Simulation summary

Compound  Space group  Method  Result
Sc4GeAsTe2  P2/m  r2SCAN+rVV10  volume of the conventional unit cell 182.9 Å³; number of formula units Z 1; volume per atom 22.86 Å³
CoCu2  I4/mmm  MACE-MPA-0 (machine-learned potential)  cell volume (Z = 2) 69.74 Å³; volume per atom 11.62 Å³
orthorhombic Ga₃Y₂  Cmcm, orthorhombic  r²SCAN  unit cell volume (Z = 4) 442.6 Å³
tetragonal BCd₃N₃  P4/mmm, tetragonal  GGA-PBEsol  cell volume V 93.09 Å³; number of atoms in the cell 7
hexagonal GaHgS₂  P-6m2, hexagonal  PET-OMAD-S+D3(BJ) (machine-learned potential)  volume of the conventional unit cell 188.3 Å³; number of atoms in the cell 8
trigonal Ag₂BaCaZn₂  P-3m1, trigonal  optB88-vdW  volume of the unit cell 148.2 Å³; number of atoms in the cell 6
rhombohedral P₂ScTa  R-3m, rhombohedral  r2SCAN+SOC  cell volume (hexagonal axes, Z = 3) 205.1 Å³
monoclinic Ni₄Y₃Zn₂  C2/m, monoclinic  r²SCAN  cell volume (18 atoms) 307.0 Å³
orthorhombic AlBNP  Pmc2₁, orthorhombic  MACE-MPA-0 (machine-learned potential)  unit cell volume (Z = 2) 95.94 Å³
tetragonal MnTiW  I4mm, tetragonal  r²SCAN  unit cell volume 84.59 Å³; number of atoms in the cell 6; volume per atom 14.10 Å³
cubic CsNa₂Sb  Fm-3m, cubic  r²SCAN  unit cell volume (16 atoms) 524.2 Å³
MoCrPt6  P4/mmm  r²SCAN  volume of the unit cell (Z = 1) 121.2 Å³; volume per atom 15.15 Å³